Computed values

Task: estimate the r²SCAN result for CsIF (I4/mmm).
Answer: magnetic moment 0.00 μB per formula unit

Q: What does r²SCAN give for Co$_{5}$Pd$_{3}$ (Amm2) (remark: another spin order may be lower)?
A: The magnetic moment is 10.90 μB per formula unit.

Task: estimate the r2SCAN+SOC result for UCuBi$_{2}$ (P4/nmm) (remark: not the ground state).
Answer: magnetic moment 2.52 μB per formula unit

Task: estimate the SCAN result for Co$_{3}$Fe (Pm$\bar{3}$m).
Answer: magnetic moment 8.13 μB per formula unit

Task: estimate the PBE+U result for Gd$_{10}$RhCd$_{3}$ (P6$_{3}$/mmc) (remark: another spin order may be lower).
Answer: magnetic moment 75.22 μB per formula unit

Q: What does r2SCAN+U give for BeMnF$_{4}$ (Pnma) (remark: the magnetic order is undecided)?
A: The magnetic moment is 0.00 μB per formula unit.

Task: estimate the r²SCAN result for Na14Tl (P42/mnm) (remark: the magnetic order is undecided).
Answer: magnetic moment 0.20 μB per formula unit

Q: What does r2SCAN+rVV10 give for Sr4PbTe5 (R-3m)?
A: The magnetic moment is 0.00 μB per formula unit.

Q: What does r²SCAN give for CsScTa$_{2}$S$_{6}$ (P6$_{3}$/mcm)?
A: The magnetic moment is 0.00 μB per formula unit.

Q: What does HSEsol give for Ba$_{8}$CrRh$_{7}$F$_{40}$ (P$\bar{1}$) (remark: the magnetic order is undecided)?
A: The magnetic moment is 3.00 μB per formula unit.

Task: estimate the r2SCAN+rVV10 result for La3BiO (Pm-3m).
Answer: magnetic moment 0.00 μB per formula unit

Task: estimate the r2SCAN+rVV10 result for Ru2BeGe (P4/mmm).
Answer: magnetic moment 0.00 μB per formula unit

Q: What does r²SCAN give for Ho$_{2}$TeS$_{2}$ (Immm) (remark: 4f moments left out)?
A: The magnetic moment is 0.00 μB per formula unit.

Task: estimate the r²SCAN result for SrSn$_{2}$O$_{5}$ (Pbam).
Answer: magnetic moment 0.00 μB per formula unit

Task: estimate the r2SCAN+rVV10 result for LuIrSi (Pnma).
Answer: magnetic moment 0.00 μB per formula unit

Task: estimate the r2SCAN+rVV10 result for CsScBrCl$_{2}$ (Cmcm).
Answer: magnetic moment 0.00 μB per formula unit

Q: What does r2SCAN+rVV10 give for GeTa$_{2}$O$_{7}$ (P2/c)?
A: The magnetic moment is 0.00 μB per formula unit.

Task: estimate the r2SCAN+rVV10 result for CaUO3 (Pnma).
Answer: magnetic moment 2.0 μB per formula unit

Task: estimate the GGA-PBE result for YV$_{5}$Al$_{7}$ (Imm2).
Answer: magnetic moment 0.00 μB per formula unit

Task: estimate the GGA-PBE result for Mg$_{2}$VAu$_{5}$B$_{2}$ (P4/mbm).
Answer: magnetic moment 0.00 μB per formula unit

Task: estimate the r²SCAN result for YRhGa (Pnma).
Answer: magnetic moment 0.00 μB per formula unit

Task: estimate the r²SCAN result for MnPt$_{2}$Al$_{4}$ (R$\bar{3}$m).
Answer: magnetic moment 0.00 μB per formula unit

Q: What does r2SCAN+rVV10 give for MnNb$_{2}$O$_{6}$ (P4$_{2}$/mnm) (remark: other calculations of this phase find no net moment)?
A: The magnetic moment is 5.00 μB per formula unit.

Task: estimate the r2SCAN+U+rVV10 result for K$_{2}$AgCu$_{2}$Cl$_{6}$ (C2/m).
Answer: magnetic moment 0.00 μB per formula unit

Task: estimate the r²SCAN result for tetragonal TbAu₂Pb₅ (P4/nmm, tetragonal) (remark: 4f moments left out).
Answer: magnetic moment 0.00 μB per formula unit

Task: estimate the r2SCAN+rVV10 result for RuVO$_{5}$ (Pbcm).
Answer: magnetic moment 0.00 μB per formula unit

Task: estimate the TPSS result for TiFeIr$_{6}$ (P$\bar{6}$m2) (remark: not the ground state).
Answer: magnetic moment 2.42 μB per formula unit

Q: What does r²SCAN give for RbAg2Se2 (Cm)?
A: The magnetic moment is 0.00 μB per formula unit.

Task: estimate the r2SCANh result for NaLa7Ta7IO32 (P1).
Answer: magnetic moment 0.00 μB per formula unit

Q: What does r²SCAN give for ScHfN$_{2}$ (P6$_{3}$/mmc) (remark: the magnetic order is undecided)?
A: The magnetic moment is 0.21 μB per formula unit.

Q: What does r2SCAN+U give for MgFe$_{3}$O$_{2}$(PO$_{4}$)$_{2}$ (P2$_{1}$/c)?
A: The magnetic moment is 0.00 μB per formula unit.

Task: estimate the r²SCAN result for InFeTa2O8 (Cm) (remark: another spin order may be lower).
Answer: magnetic moment 5.00 μB per formula unit